First-principles data

When AlBF4S (space group P-1, no. 2) is calculated with r2SCAN+rVV10, the calculated direct band gap is 3.17 eV.
We ran DFT (r2SCAN) on HfRh5Zn2 (space group I4/mmm) and found that its interband imaginary permittivity ε″ at 0.5 eV is 63, its interband imaginary permittivity ε″ at 0.75 eV is 53, its interband imaginary permittivity ε″ at 1 eV is 49, its interband imaginary permittivity ε″ at 1.25 eV is 45, its interband imaginary permittivity ε″ at 1.5 eV is 41 and its interband imaginary permittivity ε″ at 2 eV is 33.